Calculated properties

crystal, system, theory, remark, lowest stable charge [e]
alpha-quartz SiO2, Al substituting for Si neighboring K at an interstitial site (Al_Si–K_i), HSE, the host may rearrange around Al_Si–K_i(-2); some electrons of Al_Si–K_i(-2) may be the host's own; shallow levels aren't counted, -2